First-principles data

Within r2SCAN, HoYN2 (R-3m) is found to have an average net Bader charge per Ho atom of 1.90 e, an average net Bader charge per Y atom of 1.96 e and an average net Bader charge per N atom of -1.93 e.
V4WAl (Cmmm) was studied in r2SCAN, where its average net Bader charge per V atom equals 0.31 e, its average net Bader charge per W atom equals -1.43 e and its average net Bader charge per Al atom equals 0.19 e.
Within r2SCAN, Hf3Ta3N (Fd-3m) is found to have an average net Bader charge per Hf atom of 1.26 e, an average net Bader charge per Ta atom of -0.62 e and an average net Bader charge per N atom of -1.92 e.
BaAu2InS4 (I222) was studied in r2SCAN+rVV10, where its average net Bader charge per Ba atom equals 1.52 e, its average net Bader charge per Au atom equals 0.20 e, its average net Bader charge per In atom equals 1.33 e and its average net Bader charge per S atom equals -0.81 e.
Fr4Ca3H10 (I4/mmm) was studied in r2SCAN, where its average net Bader charge per Fr atom equals 0.76 e, its average net Bader charge per Ca atom equals 1.52 e and its average net Bader charge per H atom equals -0.76 e.
CaGeS2 (Pmc21) was studied in r2SCAN, where its average net Bader charge per Ca atom equals 1.52 e, its average net Bader charge per Ge atom equals 0.76 e and its average net Bader charge per S atom equals -1.14 e.
Within r2SCAN+rVV10, Tl2ScPuSe4 (P2/m) is found to have an average net Bader charge per Tl atom of 0.56 e, an average net Bader charge per Sc atom of 1.80 e, an average net Bader charge per Pu atom of 1.69 e and an average net Bader charge per Se atom of -1.16 e.
SrMg3TiN4 (Cm) was studied in r2SCAN, where its average net Bader charge per Sr atom equals 1.49 e, its average net Bader charge per Mg atom equals 1.67 e, its average net Bader charge per Ti atom equals 1.94 e and its average net Bader charge per N atom equals -2.11 e.